Calculations on Cd2CoO4 (Imma) with r²SCAN+U yield a cell volume V (Z = 4) of 345.5 Å³. With PET-OMat-S (machine-learned potential), we obtain for hexagonal Au3Co2Ti3 (No. 189) a volume of the unit cell (Z = 1) of 121.8 Å³. Calculations on hexagonal Sn2EuCl6 (No. 189) with r²SCAN+rVV10 yield a unit-cell volume of 216.5 Å³, a number of atoms in the cell of 9 and a volume per atom of 24.05 Å³. Calculations on orthorhombic CrCuSiO4 (No. 62) with PBE+U yield a volume of the unit cell of 302.4 Å³ and a number of formula units Z of 4. Calculations on HfSiO4 (Cmmm) with DFT (PBE) yield a unit cell volume of 125.0 Å³ and a number of formula units Z of 2. Calculations on hexagonal VN (No. 194) with GFN1-xTB (tight binding) yield a volume of the unit cell (4 atoms) of 32.35 Å³ and a volume per atom of 8.087 Å³. Calculations on orthorhombic Ru6WTi3Ta2 (No. 71) with PET-OMat-S (machine-learned potential) yield a volume of the unit cell of 365.1 Å³ and a number of atoms in the cell of 24. Calculations on monoclinic VAuSe3 (No. 12) with r²SCAN+rVV10 yield a cell volume of 908.8 Å³, a number of atoms in the cell of 40 and a volume per atom of 22.72 Å³. Calculations on monoclinic WTiSi4 (No. 12) with DFT (r2SCAN) yield a conventional cell volume (Z = 4) of 341.7 Å³. Calculations on monoclinic Zn5MgO6 (No. 8) with MACE-MPA-0 (machine-learned potential) yield a unit cell volume (Z = 2) of 296.8 Å³. Calculations on Au3InSb (P3m1) with DFT (PBEsol) yield a unit cell volume (Z = 1) of 108.2 Å³. With MACE-MPA-0 (machine-learned potential), we obtain for orthorhombic Sn3SiO8 (No. 71) a cell volume V of 273.1 Å³ and a number of formula units Z of 2. Calculations on trigonal GeBiSb3Se7 (No. 156) with rev-vdW-DF2 yield a volume of the unit cell (12 atoms) of 320.7 Å³. Calculations on AlB2-type ScB2 (No. 191) with DFT (r2SCAN) yield a unit cell volume of 30.15 Å³ and a number of formula units Z of 1. Calculations on Si35C37 (P-4m2) with hybrid DFT (HSE06) yield a volume of the unit cell (Z = 1) of 730.1 Å³. Calculations on trigonal ZnHgMgS3 (No. 156) with DFT (PBEsol) yield a cell volume of 134.0 Å³, a number of formula units Z of 1 and a volume per atom of 22.33 Å³. Calculations on trigonal InBaSb (No. 156) with r²SCAN+rVV10 yield a cell volume V (3 atoms) of 107.3 Å³. With PET-OMAD-S (machine-learned potential), we obtain for orthorhombic Ni3Sb a cell volume (Z = 2) of 99.40 Å³. With PET-OMAD-S (machine-learned potential), we obtain for cubic InRu2Ta (No. 225) a unit cell volume (16 atoms) of 249.6 Å³ and a volume per atom of 15.60 Å³. With DFT (PBE), we obtain for Mg2SnSiO6 (R3) a conventional cell volume (hexagonal axes) of 308.7 Å³ and a number of atoms in the cell of 30. With DFT (PBEsol), we obtain for rhombohedral Ga4HgP4Te (No. 160) a unit cell volume (hexagonal axes, 30 atoms) of 671.5 Å³. Calculations on tetragonal AgAl (No. 129) with PET-OMat-S (machine-learned potential) yield a unit cell volume of 67.96 Å³, a number of atoms in the cell of 4 and a volume per atom of 16.99 Å³. With SCAN, we obtain for cubic ZnAu3 (No. 221) a cell volume V of 64.96 Å³, a number of atoms in the cell of 4 and a volume per atom of 16.24 Å³. Calculations on MoV5 (Cmmm) with vdW-DF3-opt2 yield a unit-cell volume (Z = 2) of 161.7 Å³. Calculations on monoclinic Sn2Pb3SeTe4 (No. 8) with PET-OMat-S (machine-learned potential) yield a volume of the conventional unit cell of 666.1 Å³ and a number of atoms in the cell of 20. With AM05, we obtain for orthorhombic CuCoGeSi (No. 26) a unit cell volume (8 atoms) of 102.4 Å³. With DFT (PBEsol), we obtain for tetragonal ScYTe (No. 129) a cell volume V (6 atoms) of 144.9 Å³. Calculations on hexagonal AlBP2 (No. 187) with r²SCAN+rVV10 yield a volume of the unit cell of 85.45 Å³ and a number of atoms in the cell of 4. With hybrid DFT (HSE06), we obtain for orthorhombic MoNb (No. 65) a cell volume V of 65.78 Å³ and a number of formula units Z of 2. Calculations on Ti2FeIr2NiAl2 (P-4m2) with DFT (PBEsol) yield a cell volume of 105.3 Å³ and a number of atoms in the cell of 8. Calculations on orthorhombic Y3Te4 (No. 65) with DFT (r2SCAN) yield a cell volume of 462.6 Å³ and a number of formula units Z of 2. Calculations on SrSeO4 (I41/a) with DFT-LDA yield a unit cell volume (24 atoms) of 317.7 Å³.